ZrS2 (R-3m), at 300 K by r2SCAN+rVV10 => frequency below which heat is carried in 100 nm grains (50%) 87 cm-1, frequency below which heat is carried in 100 nm grains (90%) 165 cm-1
Sr6Se5S (C2/m), 600 K by r2SCAN+rVV10 => frequency below which heat is carried in 100 nm grains (50%) 70 cm-1, frequency below which heat is carried in 100 nm grains (90%) 116 cm-1